{"formula": "hexagonal GeSn₃Zr₅", "sg": "P6₃/mcm", "xc": "r²SCAN", "interband imaginary permittivity ε″ at 3 eV": 15, "interband imaginary permittivity ε″ at 5 eV": 11}
{"formula": "tetragonal Al₄Co₂Fe", "sg": "I4/mmm", "xc": "r²SCAN", "interband imaginary permittivity ε″ at 3 eV": 8.0, "interband imaginary permittivity ε″ at 5 eV": 11}
{"formula": "rhombohedral CSeTi₂", "sg": "R3m", "xc": "r²SCAN", "interband imaginary permittivity ε″ at 3 eV": 14, "interband imaginary permittivity ε″ at 5 eV": 11}
{"formula": "tetragonal AlNiTi₂", "sg": "P4/mmm", "xc": "r²SCAN", "interband imaginary permittivity ε″ at 0.5 eV": 59, "interband imaginary permittivity ε″ at 0.75 eV": 39, "interband imaginary permittivity ε″ at 1 eV": 40, "interband imaginary permittivity ε″ at 1.25 eV": 28, "interband imaginary permittivity ε″ at 1.5 eV": 25, "interband imaginary permittivity ε″ at 2 eV": 23}
{"formula": "Ta2Cr3Co", "sg": "R-3m", "xc": "r²SCAN", "interband imaginary permittivity ε″ at 0.5 eV": 54, "interband imaginary permittivity ε″ at 0.75 eV": 45, "interband imaginary permittivity ε″ at 1 eV": 42, "interband imaginary permittivity ε″ at 1.25 eV": 40, "interband imaginary permittivity ε″ at 1.5 eV": 42, "interband imaginary permittivity ε″ at 2 eV": 38}
{"formula": "Ca2AgZn3Ge4", "sg": "P-4m2", "xc": "r²SCAN", "interband imaginary permittivity ε″ at 0.5 eV": 74, "interband imaginary permittivity ε″ at 0.75 eV": 33, "interband imaginary permittivity ε″ at 1 eV": 20, "interband imaginary permittivity ε″ at 1.25 eV": 16, "interband imaginary permittivity ε″ at 1.5 eV": 11, "interband imaginary permittivity ε″ at 2 eV": 19}
{"formula": "Ba3Sr3Pd4", "sg": "Amm2", "xc": "r²SCAN", "interband imaginary permittivity ε″ at 0.5 eV": 41, "interband imaginary permittivity ε″ at 0.75 eV": 29, "interband imaginary permittivity ε″ at 1 eV": 25, "interband imaginary permittivity ε″ at 1.25 eV": 23, "interband imaginary permittivity ε″ at 1.5 eV": 17, "interband imaginary permittivity ε″ at 2 eV": 14}
{"formula": "tetragonal AgAl₂Pd", "sg": "P4/mmm", "xc": "r²SCAN", "interband imaginary permittivity ε″ at 3 eV": 12, "interband imaginary permittivity ε″ at 5 eV": 5.1}
{"formula": "MgCoRh2C", "sg": "P4/mmm", "xc": "r²SCAN", "interband imaginary permittivity ε″ at 3 eV": 12, "interband imaginary permittivity ε″ at 5 eV": 6.5}
{"formula": "rhombohedral S₃Sb₄", "sg": "R3̄m", "xc": "r2SCAN+rVV10", "interband imaginary permittivity ε″ at 0.5 eV": 16, "interband imaginary permittivity ε″ at 0.75 eV": 7.7, "interband imaginary permittivity ε″ at 1 eV": 11, "interband imaginary permittivity ε″ at 1.25 eV": 9.5, "interband imaginary permittivity ε″ at 1.5 eV": 12, "interband imaginary permittivity ε″ at 2 eV": 19}
{"formula": "tetragonal AuPdZr", "sg": "I4mm", "xc": "r²SCAN", "interband imaginary permittivity ε″ at 3 eV": 11, "interband imaginary permittivity ε″ at 5 eV": 14}
{"formula": "tetragonal Mg₄Ni₂Y", "sg": "P4₂/mnm", "xc": "r²SCAN", "interband imaginary permittivity ε″ at 3 eV": 8.5, "interband imaginary permittivity ε″ at 5 eV": 3.8}
{"formula": "ω-Al₇Cu₂Fe", "xc": "r²SCAN", "interband imaginary permittivity ε″ at 3 eV": 25, "interband imaginary permittivity ε″ at 5 eV": 7.5}
{"formula": "hexagonal Ge₃La₅Ni", "sg": "P6₃/mcm", "xc": "r²SCAN", "interband imaginary permittivity ε″ at 3 eV": 13, "interband imaginary permittivity ε″ at 5 eV": 10}
{"formula": "Mg5In4Ga", "sg": "P4/mmm", "xc": "r²SCAN", "interband imaginary permittivity ε″ at 3 eV": 8.0, "interband imaginary permittivity ε″ at 5 eV": 1.3}
{"formula": "tetragonal Ga₈La₂Ni", "sg": "P4/mmm", "xc": "r²SCAN", "interband imaginary permittivity ε″ at 0.5 eV": 95, "interband imaginary permittivity ε″ at 0.75 eV": 59, "interband imaginary permittivity ε″ at 1 eV": 41, "interband imaginary permittivity ε″ at 1.25 eV": 40, "interband imaginary permittivity ε″ at 1.5 eV": 35, "interband imaginary permittivity ε″ at 2 eV": 29}
{"formula": "tetragonal GaLaNi₂Sb", "sg": "P4/nmm", "xc": "r²SCAN", "interband imaginary permittivity ε″ at 0.5 eV": 77, "interband imaginary permittivity ε″ at 0.75 eV": 39, "interband imaginary permittivity ε″ at 1 eV": 25, "interband imaginary permittivity ε″ at 1.25 eV": 17, "interband imaginary permittivity ε″ at 1.5 eV": 15, "interband imaginary permittivity ε″ at 2 eV": 12}
{"formula": "MgRhIrSn", "sg": "F-43m", "xc": "r²SCAN", "interband imaginary permittivity ε″ at 0.5 eV": 30, "interband imaginary permittivity ε″ at 0.75 eV": 31, "interband imaginary permittivity ε″ at 1 eV": 27, "interband imaginary permittivity ε″ at 1.25 eV": 23, "interband imaginary permittivity ε″ at 1.5 eV": 19, "interband imaginary permittivity ε″ at 2 eV": 15}
{"formula": "tetragonal CuRh₃Zr₈", "sg": "P4/mmm", "xc": "r²SCAN", "interband imaginary permittivity ε″ at 0.5 eV": 90, "interband imaginary permittivity ε″ at 0.75 eV": 59, "interband imaginary permittivity ε″ at 1 eV": 41, "interband imaginary permittivity ε″ at 1.25 eV": 30, "interband imaginary permittivity ε″ at 1.5 eV": 27, "interband imaginary permittivity ε″ at 2 eV": 27}
{"formula": "orthorhombic AgGeSrZn₂", "sg": "Imm2", "xc": "r²SCAN", "interband imaginary permittivity ε″ at 3 eV": 14, "interband imaginary permittivity ε″ at 5 eV": 5.1}
{"formula": "monoclinic CoNi", "sg": "C2/m", "xc": "r²SCAN", "interband imaginary permittivity ε″ at 3 eV": 15, "interband imaginary permittivity ε″ at 5 eV": 3.9}
{"formula": "trigonal Ca₂Ga₆Mg", "sg": "P3̄m1", "xc": "r²SCAN", "interband imaginary permittivity ε″ at 3 eV": 16, "interband imaginary permittivity ε″ at 5 eV": 4.4}
{"formula": "monoclinic Ag₃Sn₄", "sg": "C2/m", "xc": "r²SCAN", "interband imaginary permittivity ε″ at 0.5 eV": 106, "interband imaginary permittivity ε″ at 0.75 eV": 71, "interband imaginary permittivity ε″ at 1 eV": 50, "interband imaginary permittivity ε″ at 1.25 eV": 36, "interband imaginary permittivity ε″ at 1.5 eV": 27, "interband imaginary permittivity ε″ at 2 eV": 16}
{"formula": "orthorhombic CoNi₂", "sg": "Cmcm", "xc": "r²SCAN", "interband imaginary permittivity ε″ at 0.5 eV": 64, "interband imaginary permittivity ε″ at 0.75 eV": 47, "interband imaginary permittivity ε″ at 1 eV": 41, "interband imaginary permittivity ε″ at 1.25 eV": 31, "interband imaginary permittivity ε″ at 1.5 eV": 26, "interband imaginary permittivity ε″ at 2 eV": 23}